{"compound": "ordered Ga0.2Sc0.8N", "space_group": "I4/m, No. 87", "method": "r2SCAN", "lowest zone-centre optic mode frequency (negative when imaginary) [1/cm]": 85.59}
{"compound": "AlRhF6", "space_group": "R-3, No. 148", "system": "+3% uniaxial strain along [1-100]", "method": "r2SCAN", "lowest zone-centre optic mode frequency (negative when imaginary) [1/cm]": 158.2, "orientationally averaged electronic relative permittivity ε_r,∞": 2.663, "direction-averaged n(0)": 1.632}
{"compound": "Ti5Ge3O", "space_group": "P63/mcm, No. 193", "method": "MACE-MPA-0 (machine-learned potential)", "lowest zone-centre optic mode frequency (negative when imaginary) [1/cm]": 81.93}
{"compound": "NiAsS", "space_group": "Pmn21, No. 31", "method": "r2SCAN", "lowest zone-centre optic mode frequency (negative when imaginary) [1/cm]": 127.9}
{"compound": "Mn3Pt2", "space_group": "P4/mmm, No. 123", "system": "-1% uniaxial strain along [100]", "method": "PBEsol", "remark": "not the ground state; doubtful", "lowest zone-centre optic mode frequency (negative when imaginary) [1/cm]": 49.92}
{"compound": "Hf2C", "space_group": "P-3m1", "system": "on the lattice of Ta2C", "method": "PET-MAD-S 1.6 (machine-learned potential)", "lowest zone-centre optic mode frequency (negative when imaginary) [1/cm]": 149.3}
{"compound": "Sn3Zn3Te5Se", "space_group": "Cm, No. 8", "method": "r2SCAN+rVV10", "lowest zone-centre optic mode frequency (negative when imaginary) [1/cm]": 33.88}
{"compound": "Ta2Al", "space_group": "P63/mmc, No. 194", "method": "PET-MAD-S 1.6 (machine-learned potential)", "lowest zone-centre optic mode frequency (negative when imaginary) [1/cm]": 70.08}